When MgCuO2 (space group P-4m2) is calculated with DFT (LDA), the ⟨vF⟩ is 1.570 10⁵ m/s and the maximum spin magnetic moment on a single atom is 0.526 Bohr magnetons.
When Ba2Fe3O6Te (space group Fmm2) is calculated with DFT-r2SCAN, the enthalpy of formation is -2.07 eV/atom.
We ran r2SCAN+U on CsMn2F6 (space group Pnma) and found that its maximum magnetic moment on an individual atom is 4.11 Bohr magnetons, its volume magnetization μ0M is 0.73 T and its energy change from FM to the most stable non-FM ordering is 7 meV per magnetic atom.
When Lu2CI2 (space group R-3m) is calculated with r2SCAN+rVV10, the mean atomic volume is 25.2 Å3/atom.
We ran DFT-r2SCAN on WNbC2 (space group Pmm2) and found that its mean atomic volume is 11.0 Å3/atom.
When Mn3B4 (space group Immm) (double counting: fixed, kelvin: 600) is calculated with PBEsol+DMFT at 600 K with a fixed double counting, paramagnetic, the energy gap from paramagnetic DMFT is 0.0 eV, the maximum persistent local moment μ_loc (one Cartesian component, paramagnetic DMFT) is 1.5 Bohr magnetons and the largest single-axis instantaneous local moment from dynamical mean-field theory is 2.36 Bohr magnetons. Measurements on Mn3B4 (Immm) find a band gap of 0 eV (metallic, no gap).
We ran DFT-PBEsol on RuIr (space group P-6m2) (on the lattice of LiIr) (remark: doubtful) and found that its ⟨vF⟩ is 5.869 10⁵ m/s.
We ran DFT-PBE on HfO2 (space group P63/mmc) and found that its magnetic moment per atom is 0.00 μB/atom.
When Cs2CuMnBr6 (space group Cmc21) is calculated with r2SCAN+U+rVV10, the maximum magnetic moment on an individual atom is 4.41 Bohr magnetons, the volume magnetization μ0M is 0.15 T and the energy change from FM to the most stable non-FM ordering is 3 meV per magnetic atom.
When Sc2BiAlO6 (space group R3) is calculated with SevenNet-0 (machine-learned potential), the enthalpy of formation is -2.77 eV/atom.
We ran r2SCAN+rVV10 on Sr2Ge (space group Fm-3m) and found that its largest principal effective mass of holes is 1.52 m_e, its energy separation between the highest and second-highest valence bands at the VBM k-point is 0.00 eV, its smallest splitting between the lowest and next conduction bands near the conduction band minimum is 1.39 eV, its smallest separation ΔE_min to the next band for near-edge hole states is 0.00 eV and its max(me*, mh*) over all directions is 1.52 m_e.
When LiPO3 (space group Aem2) is calculated with DFT-HSE06, the magnetic moment per atom is 0.00 μB/atom.
We ran r2SCAN+rVV10, against HSE06's band edges on interstitial H in Tl2AgI3 (space group R-3) and found that its min(ET − EV, EC − ET) for the deepest defect level is 1.49 eV, its EC − ED is 1.49 eV and its Hi acceptor level above the VBM is 1.59 eV.
When HfNi4B (space group P6/mmm) is calculated with DFT-r2SCAN, the calculated VBM–CBM gap is 0.00 eV.
When Bi2NiFeO6 (space group Pc) is calculated with a study of an altermagnet's splitting in HSE06 (with r2SCAN+U's k-mesh correction) (remark: from a coarse k-mesh), the average altermagnetic spin splitting (HSE06) is 0.030 eV.
When a sheet of Bi2Sb2Se3Te3 (space group C2/m) (1 layer) is calculated with PET-MAD-S 1.6+D3(BJ) (machine-learned potential), the energy of cleavage is 0.35 J/m^2.
We ran DFT-r2SCAN on KNi2S3 (space group P-3m1) and found that its electronic part of the relative permittivity (εel) is 10.61, its frequency of the softest optical mode at the Brillouin-zone center is 58 cm-1 and its highest Γ-point phonon frequency including LO–TO splitting is 387 cm-1.
We ran DFT-r2SCAN on PaBeGa (space group P63/mmc) and found that its volumetric mass density is 9.51 g/cm^3, its energy above the lowest-energy combination of other phases is 23 meV atom⁻¹, its cohesive energy Ec is 4.57 eV/atom and its total DOS at the Fermi energy is 0.51 per eV per atom.
We ran DFT-r2SCAN on B2 LaMg (space group Pm-3m) and found that its volumetric mass density is 4.30 g/cm^3, its energy above the lowest-energy combination of other phases is -8 meV atom⁻¹ and its cohesive energy Ec is 2.95 eV/atom.
When rock-salt SrTe (space group Fm-3m) is calculated with DFT-PBE, the mean atomic volume is 38.0 Å3/atom.
When CaRhN (space group P42/mmc) is calculated with DFT-r2SCAN, the ρ(300 K) for 8 nm × 8 nm wire from r2SCAN is 11.9 μΩ-cm.
When PbZn4Sn3O12 (space group R3) is calculated with G0W0 from r2SCAN, the calculated QP gap at the G0W0 level is 2.72 eV.
We ran DFT (LDA) on a sheet of MoSeTe (space group P-3m1) (2 layers) and found that its energy of cleavage is 0.24 J/m^2.
We ran DFT-r2SCAN on HfVB2 (space group P4/mmm) and found that its elastic stiffness c13 is 67.54 GPa, its elastic stiffness c33 is 450.5 GPa, its elastic stiffness c44 is 89.88 GPa, its ν_VRH is 0.243, its polycrystalline longitudinal sound velocity is 6.329 km/s and its transverse elastic wave velocity in the polycrystal is 3.686 km/s.